Computed values

formula & method & remark & result \\
\hline
tetragonal CuBSe2(101) on a cubic Gd2O3(110) substrate & r²SCAN+rVV10 & - & work of separation 1.22 J/m^2; shortest interatomic distance across the interface 1.82 Å; interface dipole potential step ΔV 1.69 eV \\
tetragonal Mo2B(001) on an antifluorite K2Te(110) substrate & r²SCAN+rVV10 & this method failed a lab check: work of separation & work of separation 1.09 J/m^2 \\